First-principles data

Compound	Symmetry	Case	Method	Remark	Result
PdPt3S4	Fmmm	-	DFT (PBEsol)	-	polycrystalline shear wave velocity 1.806 km s⁻¹; θD from the mean sound velocity 230.9 K
U2Co3Si	P6_3/mmc	-	DFT (r2SCAN)	-	DOS within ~0.4 eV of EF 0.954 states/eV per atom; spin polarisation near the Fermi level 23.24 %; largest single-site spin moment (m_max) 0.923 μ_B
HgOsO4	C2/c	-	r2SCAN+rVV10	-	real part of the dielectric function at 633 nm 1.9; imaginary permittivity ε″ at 633 nm 0.86
La8SiBi3Te4	R-3m	-	r2SCAN+rVV10	-	lanthanum 5d occupation number per atom 2.0; lanthanum 4f occupation number per atom 0.2; EF-referenced center of mass of the occupied La 4f partial DOS -1.91 eV; silicon 3p occupation number per atom 3.1; EF-referenced center of mass of the occupied Si 3p partial DOS -1.46 eV; bismuth 6s occupation number per atom 1.5
Pd4Pt4Au	I4/mmm	-	DFT (r2SCAN)	-	T_Curie 234 K; magnetic ordering temperature in the mean-field approximation 306 K; Weiss temperature θW 306 K; magnon bandwidth 673 meV
non-crystalline O-Al-Hf (25 at.% Al and 12.5 at.% Hf, balance O)	-	interstitial carbon	hybrid DFT (HSE06)	this method missed its lab check; a learned potential made the glass	site-to-site standard deviation of the vertical transition level (-1 → 0) relative to the valence band maximum 0.49 eV; site-to-site standard deviation of the vertical transition level (-1 → -2) relative to the valence band maximum 0.64 eV; site-to-site standard deviation of the vertical transition level (-2 → -1) relative to the valence band maximum 0.35 eV; site-to-site standard deviation of the vertical transition level (-3 → -2) relative to the valence band maximum 0.57 eV; site-to-site standard deviation of the vertical transition level (-3 → -4) relative to the valence band maximum 0.48 eV; site-to-site standard deviation of the vertical transition level (-4 → -3) relative to the valence band maximum 0.68 eV
Heusler Co2TiAl	Fm-3m	-	r2SCAN with spin–orbit coupling	-	orbital moment μL of Co for spins parallel to the c axis 0.032 μ_B
Rb2BaCd2S4	C2/m	-	PET-MAD-S 1.6 (machine-learned potential)	-	mean atomic volume 31.1 Å³ per atom